First-principles data

We ran DFT (r2SCAN) on W2Rh9Ga (P4/mmm, No. 123) and found that its colour CIELAB (L*) is 86, its colour CIELAB (a*) is -3, its colour CIELAB (b*) is -3 and its colour CIELAB (C*) is 4.

We ran DFT (r2SCAN) on BaZnIn (P-6m2, No. 187) and found that its colour CIELAB (L*) is 69, its colour CIELAB (a*) is 8, its colour CIELAB (b*) is 3 and its colour CIELAB (C*) is 9.

When LaY5Se6 (C2/m, No. 12) is calculated with DFT (r2SCAN), the colour CIELAB (L*) is 77, the colour CIELAB (a*) is 1, the colour CIELAB (b*) is 43 and the colour CIELAB (C*) is 43.

We ran DFT (r2SCAN) on Nb2Ru5AlSi2 (P4/mbm) and found that its colour CIELAB (L*) is 76, its colour CIELAB (a*) is 2, its colour CIELAB (b*) is -2 and its colour CIELAB (C*) is 3.

We ran r2SCAN+rVV10 on In3Te (I4/mmm, No. 139) and found that its colour CIELAB (L*) is 87, its colour CIELAB (a*) is -1, its colour CIELAB (b*) is 2 and its colour CIELAB (C*) is 2.

We ran DFT (r2SCAN) on C40 NbSi2 and found that its colour CIELAB (L*) is 77, its colour CIELAB (a*) is -3, its colour CIELAB (b*) is -1 and its colour CIELAB (C*) is 3.

When CaAgIn (Pnma, No. 62) is calculated with DFT (r2SCAN), the colour CIELAB (L*) is 85, the colour CIELAB (a*) is -2, the colour CIELAB (b*) is 0.00 and the colour CIELAB (C*) is 2.

We ran DFT (r2SCAN) on Mg3PdGa12 (P4/mmm, No. 123) and found that its colour CIELAB (L*) is 94, its colour CIELAB (a*) is 1, its colour CIELAB (b*) is 1 and its colour CIELAB (C*) is 1.

We ran DFT (r2SCAN) on V4SiC2P (P-6m2, No. 187) and found that its colour CIELAB (L*) is 76, its colour CIELAB (a*) is 1, its colour CIELAB (b*) is 7 and its colour CIELAB (C*) is 7.

We ran DFT (r2SCAN) on HfVMo (Imma, No. 74) and found that its colour CIELAB (L*) is 84, its colour CIELAB (a*) is -2, its colour CIELAB (b*) is 2 and its colour CIELAB (C*) is 2.

When Y2CoPtSi4 (Amm2, No. 38) is calculated with DFT (r2SCAN), the colour CIELAB (L*) is 73, the colour CIELAB (a*) is -3, the colour CIELAB (b*) is 1 and the colour CIELAB (C*) is 3.

We ran DFT (r2SCAN) on NbSiP (I4/mmm, No. 139) and found that its colour CIELAB (L*) is 73, its colour CIELAB (a*) is 2, its colour CIELAB (b*) is 3 and its colour CIELAB (C*) is 3.

We ran DFT (r2SCAN) on Sr2CaPdPt8 (R-3m) and found that its colour CIELAB (L*) is 82, its colour CIELAB (a*) is -1, its colour CIELAB (b*) is 6 and its colour CIELAB (C*) is 6.

We ran DFT (r2SCAN) on Dy2CuGe6 (Amm2, No. 38) and found that its colour CIELAB (L*) is 83, its colour CIELAB (a*) is 0.00, its colour CIELAB (b*) is 2 and its colour CIELAB (C*) is 2.

When ScZrRhIr (F-43m, No. 216) is calculated with DFT (r2SCAN), the colour CIELAB (L*) is 70, the colour CIELAB (a*) is 4, the colour CIELAB (b*) is 8 and the colour CIELAB (C*) is 9.

We ran DFT (r2SCAN) on FeCoZnGe (I-4m2) and found that its colour CIELAB (L*) is 76, its colour CIELAB (a*) is 1, its colour CIELAB (b*) is 4 and its colour CIELAB (C*) is 4.